DFT results

Compound, Space group, Functional, Remark, Result
KBiTi2O6, C2/m, hybrid DFT (HSE06), -, unit cell volume 338.4 Å³; number of formula units Z 2
Nb₁₄Al₆BC₇, P6₃/m, DFT (r2SCAN), -, unit cell volume (56 atoms) 798.6 Å³
ScBiO4, Cmmm, vdW-DF3-opt2, -, unit cell volume 157.0 Å³; number of formula units Z 2
Ca2MgNBi, P4/mmm, DFT (r2SCAN), -, unit cell volume 106.2 Å³; number of atoms in the cell 5; volume per atom 21.23 Å³
Y4B3, P-31m, DFT (r2SCAN), -, unit cell volume 1571 Å³; number of formula units Z 11
α-NaAlO2, R-3m, DFT (LDA), -, "unit cell volume (hexagonal axes, 12 atoms) 109.5 Å³"
Ti₃SbO₂, P3̄m1, MACE-MPA-0 (machine-learned potential), -, unit cell volume (Z = 1) 76.05 Å³
Ge₂C, Imm2, GFN1-xTB (tight binding), -, unit cell volume (12 atoms) 192.6 Å³
La₃Zn₄In₇, C2/m, DFT (r2SCAN), -, unit cell volume 669.2 Å³; number of atoms in the cell 28
GeSb₂Te₄, R3̄m, DFT-PBEsol, -, "unit cell volume (hexagonal axes, 21 atoms) 606.3 Å³"
C₄H₆Cl₁₀Si₄, P1̄, HSE06+D3, -, unit cell volume (24 atoms) 477.3 Å³
MnPd, R3̄m, PET-OMat-S (machine-learned potential), not the ground state, "unit cell volume (hexagonal axes, 6 atoms) 90.89 Å³"
Be4Te3O, P-43m, PET-OMat-S (machine-learned potential), -, unit cell volume (8 atoms) 142.0 Å³
NaLi₃Cr₃F₁₂, Pnnn, r2SCAN+U, -, unit cell volume (38 atoms) 416.5 Å³
B₃AlN₄, Amm2, DFT (r2SCAN), -, unit cell volume 112.6 Å³; number of formula units Z 2
InTe, P6₃/mmc, DFT-PBEsol, -, unit cell volume 118.3 Å³; number of atoms in the cell 4
MgYZn₂Hg, I4̄m2, DFT (LDA), -, unit cell volume 191.2 Å³; number of atoms in the cell 10
GdTlSe₂, R3̄m, DFT (r2SCAN), -, unit cell volume (hexagonal axes) 356.3 Å³; number of formula units Z 3
YLuFe₂In₄, Amm2, DFT-PBEsol, -, unit cell volume (16 atoms) 324.2 Å³
Mg₂GaSbN₄, Pc, DFT (r2SCAN), -, unit cell volume (Z = 2) 206.1 Å³; volume per atom 12.88 Å³
Zr₄PdAg, P4/mmm, r2SCAN+D3(BJ), -, unit cell volume (Z = 1) 121.8 Å³; volume per atom 20.31 Å³
CoCu3, Pmmn, EAM (force field), not the ground state, unit cell volume (Z = 2) 94.05 Å³
SrY₂H₄O₂, I4/mmm, DFT (r2SCAN), -, unit cell volume (18 atoms) 252.5 Å³
TiAu₃, Pmmn, MACE-MPA-0 (machine-learned potential), -, unit cell volume 138.4 Å³; number of atoms in the cell 8; volume per atom 17.30 Å³